1. CoSi2P3 (space group Imm2, #44), double counting: fixed, bands: pbesol, kelvin: 600: PBEsol+DMFT at 600 K with a fixed double counting, paramagnetic paramagnet's gap by DMFT 0.0 eV, mass enhancement by DMFT 1.40, electronic heat capacity coefficient γ by DMFT, per formula unit 9.9 mJ/(mol K²), paramagnet's largest lasting local moment along one axis by DMFT 0.35 μB, largest instantaneous local moment along one axis by DMFT 1.38 μB